crystal; space group; functional; remark; result
AcBiO2Te; I4mm; r2SCAN+rVV10; -; volume of the unit cell (Z = 2) 220.8 Å³
NbMoS4; R3m; optB88-vdW; -; unit cell volume (hexagonal axes, Z = 3) 338.6 Å³
BNiScZn2; P4/mmm; HSE06; -; conventional cell volume (5 atoms) 67.84 Å³
cadmium hafnate; R-3; r²SCAN; -; "volume of the unit cell (hexagonal axes) 393.7 Å³; number of atoms in the cell 30"
Ac2Ge2Te; R-3m; r2SCAN+rVV10; -; unit cell volume (hexagonal axes, Z = 3) 458.9 Å³
Cr3S4V; P-1; r²SCAN; -; conventional cell volume (Z = 1) 129.3 Å³
AlCu2Pt3; Cmmm; SG4; -; cell volume (24 atoms) 323.2 Å³
In2GaTeSe2; P3m1; rVV10; -; "volume of the unit cell 371.5 Å³; number of formula units Z 2"
SiSn; R-3m; GFN1-xTB (tight binding); -; "volume of the unit cell (hexagonal axes) 317.5 Å³; number of formula units Z 6"
AlAu7; Fm-3m; PET-OMat-S (machine-learned potential); -; "conventional cell volume 563.6 Å³; number of atoms in the cell 32"
IrRuSi4; R-3m; PET-MAD-S 1.6 (machine-learned potential); doubtful: it relaxed to a cell whose proportions differ from the given one's by over 8%; "unit cell volume (hexagonal axes) 273.4 Å³; number of formula units Z 3; volume per atom 15.19 Å³"
GeLaNNi; P4/nmm; r²SCAN; -; "unit-cell volume (8 atoms) 128.2 Å³; volume per atom 16.02 Å³"
dititanium trioxide; R-3c; LDA; -; "unit-cell volume (hexagonal axes) 297.0 Å³; number of atoms in the cell 30; volume per atom 9.900 Å³"
HfMoS2Te2; P3m1; LDA; -; volume of the unit cell (Z = 1) 131.2 Å³
KNbV2O8; Pnma; r²SCAN; -; "cell volume 727.7 Å³; number of atoms in the cell 48; volume per atom 15.16 Å³"
Cu2Mn; P-3m1; r²SCAN; -; unit cell volume (Z = 1) 37.32 Å³